DFT results

1. alpha-Al2O3 [R-3c], Y on Al's site next to a vacancy of O: DFT-HSE06 (remark: another spin is within 0.1 eV) net spin moment at charge -2 0 μB
2. Cs3PbHg2Cl9 [P-3m1]: DFT-HSE06 theoretical band gap 1.3 eV
3. ScTaO4 (scandium tantalate) [C2/c, monoclinic]: PET-OMAD-S+D3(BJ) (machine-learned potential) cell volume per atom 11 Å3/atom
4. ordered Sn0.2Ge0.8Te0.8Se0.2 [R3m, rhombohedral], free holes: r2SCAN + SOC (remark: The undoped crystal's own electrons and holes change the coefficient by 10 μV/K or more up to 10¹⁸ per cm³ at 600 K and up to 10¹⁹ at 900 K, and the second set's often at heavier doping and lower temperature too. Those values hang on the gap, and on giving electrons and holes the same relaxation time. r2SCAN usually makes a gap too narrow. HSE06 gives these bands a gap of 0.61 eV) thermopower at 300 K for a doping level of 1e+18 cm⁻³ 481 μV K⁻¹, thermopower at 300 K for a doping level of 1e+19 cm⁻³ 286 μV K⁻¹, thermopower at 300 K for a doping level of 1e+20 cm⁻³ 118 μV K⁻¹, thermopower at 300 K for a doping level of 1e+21 cm⁻³ 30 μV K⁻¹
5. ordered Sc7Hf0.5Zr0.5 [Amm2, orthorhombic]: DFT-r2SCAN electric field gradient (EFG) Vzz at hafnium nuclei 10.4 ×10²¹ V/m², asymmetry parameter η of the Hf EFG tensor 0.72, Hf quadrupolar coupling constant CQ (absolute value) 846 MHz, max. NQR freq. (Hf) 171 MHz, electric field gradient (EFG) Vzz at zirconium nuclei 4.84 ×10²¹ V/m², asymmetry parameter η of the Zr EFG tensor 0.66
6. C6H14P4O4Te2 [P-1], -1.2% biaxial strain in the (001) plane: r2SCAN+D3(BJ) electron band mass 0.89 m_0
7. zinc-blende ZnO: r2SCAN shifted to the HSE06 gap coefficient of direct absorption for 589 nm light 0.00 per μm, theoretical maximum power conversion efficiency of a 0.5 μm thick solar cell from direct absorption 14.2 %
8. Hg4Mg2Te5Se [Cm, monoclinic]: PET-OMat-S (machine-learned potential) Voigt–Reuss–Hill shear modulus 13.60 GPa, Hill-averaged Young's modulus 36.07 GPa, largest normal-mode wavenumber at the simulation cell's Brillouin-zone center 259.2 1/cm, alloy formation enthalpy from the Imm2 parent compounds MgHg2Te3 and MgHg2Se3 -5.066 meV per atom, Poisson's ratio (Hill) 0.326, polycrystalline longitudinal sound velocity 2.905 km/s